1. SrVO3 (P21/m): r2SCAN+U phonon contribution to the Helmholtz free energy (T = 50 K) 64 meV per atom, phonon contribution to the Helmholtz free energy (T = 100 K) 62 meV per atom, phonon contribution to the Helmholtz free energy (T = 200 K) 52 meV per atom, phonon contribution to the Helmholtz free energy (T = 298 K) 34 meV per atom, phonon contribution to the Helmholtz free energy (T = 600 K) -58 meV per atom, phonon contribution to the Helmholtz free energy (T = 1000 K) -235 meV per atom
2. orthorhombic CuCoGeS₄ (Imma): DFT (r2SCAN) phonon contribution to the Helmholtz free energy (T = 50 K) 47 meV per atom, phonon contribution to the Helmholtz free energy (T = 100 K) 45 meV per atom, phonon contribution to the Helmholtz free energy (T = 200 K) 34 meV per atom, phonon contribution to the Helmholtz free energy (T = 298 K) 13 meV per atom, phonon contribution to the Helmholtz free energy (T = 600 K) -90 meV per atom, phonon contribution to the Helmholtz free energy (T = 1000 K) -284 meV per atom